Simulation summary

compound; method; shortest distance across [Å]; interface dipole [eV]
film of Pm-3m YPt3(100) on Pnma SrH2(011); r²SCAN+rVV10; 1.73; 2.91
film of P63/mmc C(0001) on P-6m2 InSe(0001); r²SCAN+rVV10; 3.50; -0.31
film of P63/mmc Hf(0001) on Cmc21 SrBi2Ta2O9(110); r²SCAN+rVV10; 2.05; 0.952
P42/mnm TaO2(101) on F-43m ScPtSb(110); r²SCAN+rVV10; 2.04; 0.26